{"compound": "Cs2KTaO8", "space_group": "#121", "method": "Miller's rule for second-harmonic generation (r2SCAN's χ⁽²⁾, scaled to HSE06's gap)", "maximum phase-matched d_eff at 1064 nm [pm/V]": 0.00}